We ran r²SCAN+rVV10 on Cs2VAt5 (space group Fmm2) and found that its energy above hull is 61 meV/atom, its density is 5.65 g/cm³ and its formation energy with spin-orbit coupling is -0.887 eV/atom.
When C10H16N6S (space group P-1) is calculated with r²SCAN+rVV10, the energy above hull is 222 meV/atom, the cohesive energy is 4.46 eV/atom and the density is 1.45 g/cm³.
We ran r²SCAN+rVV10 on Rb2ZrBi2 (space group Ibam) and found that its energy above hull is 15 meV/atom, its cohesive energy is 3.02 eV/atom, its density is 5.07 g/cm³ and its formation energy with spin-orbit coupling is -0.465 eV/atom.
When KAg2AsSe3S (space group Cm) is calculated with r²SCAN+rVV10, the energy above hull is 20 meV/atom, the cohesive energy is 3.10 eV/atom and the density is 4.89 g/cm³.